* Co₄ZrMg [F4̄3m]: PET-OMat-S (machine-learned potential) formation energy per atom -0.23 eV per atom
* Tb2Mo2C3 [C2/m]: r²SCAN formation energy per atom -0.45 eV per atom
* SnInAu [F4̄3m]: r²SCAN formation energy per atom -0.19 eV per atom
* Ta2Ti3Mn [R-3m]: AM05 (remark: doubtful: it includes the strain energy of another functional's geometry) formation energy per atom -0.07 eV per atom